Calculated properties

Compound, Space group, Theory, g(E_F) [per eV per atom]
trigonal TiTa3Cr8, "P3m1, #156", r2SCAN meta-GGA, 0.66